DFT results

Crystal & Symmetry & Functional & Remark & Result \\
\hline
CrCo$_{2}$Ge & P4/mmm & PBEsol & - & unit cell volume 45.52 Å³; number of atoms in the cell 4; volume per atom 11.38 Å³ \\
IrCo & Fddd & PBEsol & doubtful: it relaxed to a cell whose proportions differ from the given one's by over 8% & conventional cell volume 194.2 Å³; number of formula units Z 8 \\
SnGe$_{3}$ & R3m & MACE-MPA-0 (machine-learned potential) & - & volume of the unit cell (hexagonal axes) 314.2 Å³; number of formula units Z 3 \\
BaCuTe2 & P4/nmm & PBEsol & - & cell volume 235.2 Å³; number of atoms in the cell 8; volume per atom 29.40 Å³ \\
ZrAs$_{2}$Se$_{5}$ & P$\bar{1}$ & r2SCAN+rVV10 & - & volume of the unit cell 1679 Å³; number of formula units Z 8 \\
TiS$_{2}$ (titanium disulfide) & P$\bar{3}$m1 & PBE+D3(BJ) & - & conventional cell volume (Z = 1) 53.81 Å³; volume per atom 17.94 Å³ \\
palmierite-type barium orthovanadate & - & OFR2 & - & volume of the conventional unit cell (hexagonal axes, 39 atoms) 603.9 Å³ \\
LiCdInSe3 & P21 & r2SCAN+rVV10 & - & unit cell volume 641.5 Å³; number of atoms in the cell 24 \\
YCu₃AgBe & #160 & r2SCAN & - & volume of the conventional unit cell (hexagonal axes, 18 atoms) 257.8 Å³ \\
WC-type NbN & P-6m2 & LDA & - & unit cell volume (2 atoms) 20.96 Å³ \\
Rb$_{2}$NiFeO$_{4}$ & I$\bar{4}$ & r2SCAN+U & - & volume of the conventional unit cell (Z = 2) 264.2 Å³ \\
Y6In2C & Fm-3m & MACE-MPA-0 (machine-learned potential) & - & unit cell volume (Z = 4) 942.1 Å³ \\
Pd2PtSn & P4/mmm & HSE06 & - & volume of the conventional unit cell 64.04 Å³; number of formula units Z 1 \\
Sr$_{2}$Pt$_{3}$GaGe$_{4}$ & P$\bar{4}$m2 & r2SCAN & - & unit cell volume (10 atoms) 198.9 Å³; volume per atom 19.89 Å³ \\
Ga$_{2}$Al$_{3}$O$_{8}$ & C2/m & MACE-MPA-0 (machine-learned potential) & - & conventional cell volume 263.0 Å³; number of formula units Z 2; volume per atom 10.11 Å³ \\
Ga$_{3}$BP$_{3}$Sb & Amm2 & r2SCAN & - & volume of the conventional unit cell 315.8 Å³; number of formula units Z 2 \\
CSi$_{7}$ & R3m & PET-OMat-S (machine-learned potential) & - & cell volume V (hexagonal axes, Z = 3) 427.6 Å³ \\
Pb$_{5}$SSe$_{4}$ & I4/mmm & MACE-MPA-0 (machine-learned potential) & - & cell volume V (20 atoms) 593.3 Å³ \\
Ti2AgCu & P4mm & PET-OMat-S (machine-learned potential) & - & cell volume (4 atoms) 63.01 Å³ \\
NiV2O6 & P21/c & r2SCAN+U & - & volume of the conventional unit cell (18 atoms) 183.2 Å³; volume per atom 10.18 Å³ \\
TiSiO$_{4}$ (titanium orthosilicate) & P6$_{3}$mc & r2SCAN & - & unit cell volume 246.2 Å³; number of formula units Z 2 \\
Ca4Sn6AlZn & P1 & PET-OMat-S (machine-learned potential) & - & conventional cell volume (12 atoms) 323.9 Å³; volume per atom 26.99 Å³ \\
bismuthinite (Bi2S3) & Pnma & rVV10 & - & cell volume (Z = 4) 520.6 Å³ \\
AlBN$_{2}$ & Cm & LDA & - & unit-cell volume (16 atoms) 126.7 Å³ \\
V$_{2}$WIr$_{5}$ & Pbam & r2SCAN & - & unit cell volume (Z = 2) 225.3 Å³ \\
ZrV2O5 & P21/c & HSE06 & - & conventional cell volume (64 atoms) 684.2 Å³ \\
pyrite-type nickel diphosphide & - & PET-OMAD-S (machine-learned potential) & - & unit cell volume 157.5 Å³; number of formula units Z 4 \\
delta-LiV$_{2}$O$_{5}$ & Cmcm & r2SCAN & - & volume of the conventional unit cell (Z = 4) 397.4 Å³ \\
La$_{6}$Ni$_{6}$As$_{17}$ & I$\bar{4}$3m & PBE & - & unit cell volume 1210 Å³; number of formula units Z 2; volume per atom 20.87 Å³ \\
Zr$_{2}$IrZn & Fm$\bar{3}$m & r2SCAN & - & unit cell volume 290.4 Å³; number of formula units Z 4; volume per atom 18.15 Å³ \\
RaPH & R3m & TM & - & unit cell volume (hexagonal axes) 236.2 Å³; number of atoms in the cell 9 \\
CrNi & P4/mmm & r2SCAN & - & conventional cell volume (Z = 1) 21.54 Å³ \\